| formula | symmetry | theory | result |
|---|---|---|---|
| Cs3Y2BiSe6 (cesium yttrium bismuth selenide) | C2/m | r2SCAN+rVV10 | electron mass 13° off the ab-plane normal 0.53 m_0; electron effective mass along b 0.57 m_0; effective electron mass at 13° to the a direction 0.64 m_0 |
| Cl8H2NaRu | C2/m | r2SCAN+rVV10 | electron effective mass along b 1.9 m_0; me* along a 6.0 m_0 |
| S4Se4V5 | C2/m | r²SCAN | electron effective mass along b 4.1 m_0; electron mass 2° off the ab-plane normal 5.0 m_0; effective electron mass at 2° to the a direction 11 m_0 |
| Ba(AsF6)2 | P-1 | r2SCAN+rVV10 | effective electron mass at 27° to the [111] direction 0.85 m_0; effective mass of electrons at an angle of 24° to the crystallographic b axis 0.89 m_0; effective electron mass at 9° to the [11−1] direction 1.0 m_0 |
| Na2O7Se2 | P-1 | r²SCAN | effective mass of electrons at an angle of 20° to the normal of the (100) plane 0.59 m_0; effective electron mass at 18° to the c direction 0.67 m_0; effective electron mass at 23° to the [11−1] direction 0.71 m_0 |
| LaCu3Te3 (lanthanum copper telluride) | R-3 | r2SCAN+rVV10 | effective mass of conduction electrons within the a–b plane 0.62 m_0; effective electron mass in the c direction 0.57 m_0 |
| C10H8Br2CuN2 | C2/c | r2SCAN+rVV10 | effective electron mass at 28° to the [101] direction 8.1 m_0; electron effective mass along b 9.5 m_0 |
| C2H6O6Sr | P2_12_12_1 | r2SCAN+rVV10 | electron effective mass along b 5.8 m_0; me* along a 7.7 m_0; effective electron mass in the c direction 8.6 m_0 |